Computed values

Formula	Space group	Method	Remark	Result
CaMnSe2O8	I-4m2	r2SCAN+U	-	magnetic moment per formula unit 0.00 μB
titanium cobalt silicide (TiCo2Si)	Fm-3m	PBEsol	-	total magnetic moment 1.95 μB per formula unit
YClF2	Cmcm	r²SCAN	-	total spin moment per formula unit 0.00 μB
intermetallic Y8PtZn2	C2/m	r²SCAN	-	magnetic moment 0.6 μB/formula unit
molybdenum disulfide	I-42d	r2SCAN+D4	-	magnetic moment 0.00 μB/formula unit
potassium calcium phosphide (KCaP)	P4/nmm	r²SCAN	-	total magnetic moment 0.00 μB per formula unit
copper magnesium tin telluride (Cu2MgSnTe4)	I-42m	r2SCANh	-	total spin moment per formula unit 0.00 μB
intermetallic RuCo3Ni3	I4mm	r²SCAN	another spin order may be lower	total spin moment 7.98 μB/formula unit
Na3Au2Sn	Fmm2	r²SCAN	-	magnetic moment 0.00 μB per formula unit
intermetallic Ru4Co5	I4/mmm	r²SCAN	another spin order may be lower	magnetic moment 12.24 μB per formula unit
cerium cobalt silicide (CeCo2Si2)	I4/mmm	r²SCAN	-	net magnetic moment 0.4 μB per formula unit
bismuth(III) carbonate	Cm	rev-vdW-DF2	-	net magnetic moment 0.00 μB/formula unit